| crystal | symmetry | theory | result |
|---|---|---|---|
| La8Ge3PTe4 | R-3m | r²SCAN+rVV10 | unit-cell volume (hexagonal axes, Z = 3) 1537 Å³ |
| ZnCuSi2 | #31 | PBEsol | unit-cell volume (8 atoms) 117.0 Å³; volume per atom 14.63 Å³ |
| TlPb3S3F | #156 | r²SCAN+rVV10 | unit-cell volume 200.3 Å³; number of formula units Z 1; volume per atom 25.04 Å³ |
| HfPd2Cu | #59 | r2SCAN | unit-cell volume 122.4 Å³; number of atoms in the cell 8; volume per atom 15.30 Å³ |
| W2SiC | #44 | OFR2 | unit-cell volume (Z = 2) 101.7 Å³ |
| HPbSeBr | #12 | r²SCAN+rVV10 | unit-cell volume 406.3 Å³; number of atoms in the cell 16 |
| Lu16Zr15SnO56 | #8 | r2SCAN | unit-cell volume 2772 Å³; number of atoms in the cell 176 |
| Nb5C2 | #15 | PBEsol | unit-cell volume (28 atoms) 404.5 Å³ |
| HfTiSi | #62 | PBEsol | unit-cell volume (Z = 4) 201.8 Å³; volume per atom 16.82 Å³ |
| InAl11O17 | P63/mmc | HSE06 | unit-cell volume 619.4 Å³; number of formula units Z 2 |
| half-Heusler MgCuBi | F-43m | PBEsol | unit-cell volume 254.5 Å³; number of formula units Z 4 |
| BaSe2Te | P-421m | PBEsol | unit-cell volume (Z = 2) 223.9 Å³ |
| Co4HfZrSi4 | #123 | r2SCAN | unit-cell volume 131.6 Å³; number of atoms in the cell 10 |
| Ga2B2As3Sb | #156 | r2SCAN | unit-cell volume 154.3 Å³; number of atoms in the cell 8 |
| RbAg3Cl4 | Pm-3m | PBEsol | unit-cell volume 187.5 Å³; number of atoms in the cell 8 |
| PdPtBr4 | #7 | LDA | unit-cell volume 285.5 Å³; number of atoms in the cell 12; volume per atom 23.79 Å³ |
| Y2Ge2O7 | #12 | r2SCAN | unit-cell volume (Z = 2) 310.0 Å³ |
| Tl2Zn3Cl8 | C2/m | r²SCAN+rVV10 | unit-cell volume 717.3 Å³; number of formula units Z 2 |
| NaIn2NpCl6 | C2/m | r²SCAN+rVV10 | unit-cell volume 587.4 Å³; number of atoms in the cell 20; volume per atom 29.37 Å³ |
| SrNdCrO4 | #107 | r²SCAN+U | unit-cell volume (Z = 2) 182.0 Å³ |
| La2VAlO6 | P4/mmm | PBEsol | unit-cell volume (Z = 1) 111.5 Å³ |
| downeyite (SeO2) | - | BLYP | unit-cell volume 441.1 Å³; number of atoms in the cell 24 |
| Ba6ScPbO2 | #225 | PBEsol | unit-cell volume 1288 Å³; number of atoms in the cell 40 |
| VTe5 | Cmcm | r²SCAN+rVV10 | unit-cell volume (Z = 4) 758.9 Å³ |
| NiAg8 | I4/mmm | r²SCAN+rVV10 | unit-cell volume 291.0 Å³; number of formula units Z 2 |
| AlSbSiO6 | #149 | r²SCAN+rVV10 | unit-cell volume (Z = 1) 83.79 Å³ |
| Rb2KVF6 | #225 | PBEsol | unit-cell volume 691.9 Å³; number of atoms in the cell 40; volume per atom 17.30 Å³ |
| AgClF4 | #140 | r2SCAN | unit-cell volume (Z = 4) 341.8 Å³ |
| GaInAsSb | #156 | PBEsol | unit-cell volume 340.8 Å³; number of formula units Z 3 |
| Cs2PbSb2 | #72 | HSE06 | unit-cell volume (20 atoms) 993.1 Å³ |
| CaSr2Bi2 | #164 | PBEsol | unit-cell volume (Z = 1) 187.5 Å³ |
| FeSi2 | #139 | MACE-MPA-0 (machine-learned potential) | unit-cell volume (6 atoms) 66.16 Å³ |